Simulation summary

Task: estimate the HSE result for B4SbAsP2 (Pm) (1 + 1 superlattice).
Answer: density 4.651 g/cm³, mean distance to the nearest neighbour 2.003 Å, lattice constant a 5.548 Å, lattice constant b 3.340 Å, lattice constant c 5.817 Å and β of the conventional cell 90.02 °

Q: What does r2SCAN+U give for YCrSbO6 (Cc)?
A: The density is 5.41 g/cm³ and the energy above competing phases is 43 meV/atom.

Task: estimate the r2SCAN+rVV10 result for tetragonal Cd2GeSiAs4 (I-4).
Answer: density 5.34 g/cm³, energy above competing phases 0 meV/atom and cohesive energy 3.13 eV/atom

Q: What does r2SCAN+rVV10 give for amorphous 55.8Ta2O5·33.3GeO2·10.8Nb2O5 (remark: a learned potential made the glass)?
A: The density is 6.429 g/cm³, the Young's modulus is 86.576 GPa, the mean coordination of the cations is 5.339, the mean bond length is 1.921 Å and the formation energy is -2.765 eV/atom.

Q: What does r2SCAN+rVV10 give for cubic AuLi3O (Pm-3m)?
A: The density is 6.52 g/cm³, the energy above competing phases is 150 meV/atom and the cohesive energy is 3.55 eV/atom.

Q: What does r2SCAN+rVV10 give for FeSc2Te4 (P2/m)?
A: The density is 5.64 g/cm³ and the cohesive energy is 4.33 eV/atom.

Task: estimate the r²SCAN result for tetragonal In2Zr6N (P4/mmm).
Answer: density 7.239 g/cm³, mean distance to the nearest neighbour 2.663 Å, lattice constant a 4.493 Å, lattice constant c 8.991 Å and mean distance from the Zr site to its first shell of neighbours 2.982 Å

Task: estimate the r2SCAN+rVV10 result for orthorhombic TaAg2KSe4 (Ama2).
Answer: density 5.35 g/cm³, energy above competing phases 18 meV/atom and cohesive energy 4.03 eV/atom

Q: What does r²SCAN give for monoclinic IrLa2O6 (P2_1/c)?
A: The density is 7.12 g/cm³, the energy above competing phases is -31 meV/atom and the cohesive energy is 6.03 eV/atom.

Task: estimate the r²SCAN result for hexagonal CdHf2N (P6_3/mmc).
Answer: density 11.97 g/cm³, cohesive energy 5.66 eV/atom and states at Fermi level 0.333 per eV per atom

Task: estimate the r2SCAN+U result for triclinic Ga2PtCoO6 (P-1).
Answer: density 7.62 g/cm³ and energy above competing phases 69 meV/atom

Task: estimate the r²SCAN result for rhombohedral Nb2VC2 (R-3m).
Answer: density 7.206 g/cm³, mean distance to the nearest neighbour 2.144 Å, lattice constant a 3.098 Å, lattice constant c 21.68 Å and mean distance from the V site to its 6 nearest neighbours 2.146 Å